compound, space group, functional, result
BaLa₃In₂, Pm, r²SCAN, magnetization 0.054 T; spin polarisation P(E_F) 41 %
Ca₂AuN, Cmcm, r²SCAN, shear elastic modulus 34 GPa; Young's modulus (Y) 86 GPa